Calculated properties

At the r2SCAN meta-GGA level, Rb3PbF6 (P2_1/c, monoclinic) shows a cell volume V (20 atoms) of 427.4 Å³.